Calculated properties

formula	space group	method	Curie-Weiss temperature θ_CW [K]
LiCrW2O8	C2/c	r2SCAN+U	-3.2